First-principles data

crystal	space group	theory	net magnetic moment [μB/formula unit]
BaCoO2	Cmme	r2SCAN meta-GGA	0.00